DFT results

According to r2SCAN+rVV10, La6Bi3SbTe2 (C2/m) (remark: metallic, and in good metals electrons carry most of the heat) has a bulk over shear modulus of 1.81, a longitudinal sound speed of 3.69 km/s, a transverse sound speed of 2.08 km/s, a mean sound speed of 2.31 km/s, a Debye temperature of 210 K and a minimum lattice thermal conductivity of 0.41 W/(m K).
At the r²SCAN level, ThRu4P12 (Im-3) shows an energy above hull of 0.0 meV/atom, a cohesive energy of 5.00 eV/atom, a density of 6.36 g/cm³ and a formation energy with spin-orbit coupling of -0.779 eV/atom.
According to r2SCAN+rVV10, Cs2HfTe3 (Cmcm) has a nearest neighbours (Hf–Te) of 2.68 Å and a nearest neighbours (Cs–Te) of 3.79 Å.
According to r²SCAN, Co3SnSi (P4/nmm) (remark: the magnetic order is undecided) has a largest atomic moment of 2.02 μB, a magnetisation of 0.72 T, a size of the spin polarisation at Fermi level of 42 % and a lead of parallel spins over the best other order of 4 meV per magnetic atom.
According to r²SCAN, Ag3Au2In2 (C2/m) has a bulk modulus of 94 GPa.
At the r2SCAN+rVV10+SOC level, a nanosheet of PbAt2 (two layers, turned 180°, At over At) shows a binding energy of the two layers of 0.132 J/m².
At the r²SCAN level, Ba2Mg3F10 (C2/m) (at 300 K) shows a median free path (heat carriers) of 8.9 nm, a median speed (heat carriers) of 2.3 km/s and a median lifetime (heat carriers) of 3.9 ps.
At the r²SCAN level, stannite Cu2HgGeS4 shows a formation energy of -0.38 eV per atom.
At the r2SCAN with hybrid band edges level, the interface between a-Ba0.6Ti0.4O1.2N0.13 and GaN (remark: a learned potential made the glass; this method failed a lab check: barrier for electrons) shows an electron barrier of 1.837 eV.
At the r²SCAN level, W substituting for Mo (site 2 of 3) in Hf3Nb2Mo3C4 (P3m1) (1 in 12) shows a lattice constant a of 3.131 Å, a lattice constant c of 19.96 Å, a mean distance from the doped site to its 6 nearest neighbours of 2.198 Å and a change in volume per atom of 0.018 %.
At the HSE06@PBE level, GeSnO4 (C2) (at 7.5 GPa) shows a theoretical smallest direct gap of 3.210 eV.
At the r2SCAN+rVV10 with HSE06 band edges level, K2Te (111) on ZrS2 (0001) shows a valence offset (film less substrate) of 1.21 eV and a conduction offset (film less substrate) of 2.32 eV.